First-principles data

GaAl5Sb5As (Cm)
functional: HSE
conventional cell volume: 675.8 Å³
number of formula units Z: 2

quadruple perovskite LaCu3Cr4O12
functional: r²SCAN+U
unit cell volume (40 atoms): 392.4 Å³

alpha-rhombohedral B
functional: r²SCAN
cell volume V (hexagonal axes): 260.2 Å³
number of atoms in the cell: 36
volume per atom: 7.229 Å³

V2CrIr9 (P4/mmm, tetragonal)
functional: r²SCAN
cell volume: 165.8 Å³
number of formula units Z: 1

La3YO6 (R-3, rhombohedral)
functional: SCAN
conventional cell volume (hexagonal axes, 60 atoms): 1041 Å³
volume per atom: 17.35 Å³

Li12Ba4La (P-6m2, hexagonal)
functional: r²SCAN
unit cell volume (Z = 1): 551.0 Å³

Zn3BeSe4 (P-43m, cubic)
functional: r²SCAN
unit cell volume (8 atoms): 170.1 Å³

Co2Zn2SnGe (Amm2, orthorhombic)
functional: r²SCAN
cell volume (12 atoms): 187.0 Å³